When AgAlTe<sub>4</sub>Zn<sub>2</sub> in #121 is calculated with AFQMC on cohesion (with the RPA's size correction), the AFQMC cohesive energy is 2.85 eV/atom and the proportion of the cohesion energy arising from correlation effects is 45 %.

We ran AFQMC on cohesion (with the RPA's size correction) on rubidium aluminate in #227 and found that its AFQMC cohesive energy is 5.28 eV/atom and its proportion of the cohesion energy arising from correlation effects is 31.3 %.